formula & space group & method & result \\
\hline
HgZnS2 & Pmn21 & r²SCAN shifted to the HSE06 gap & refractive index at 589 nm (along a) 2.70; refractive index at 589 nm (along b) 2.85; refractive index at 589 nm (along c) 2.79 \\
Pd4Te3Br4 & P-1, No. 2 & HSE & calculated band gap 1.34 eV \\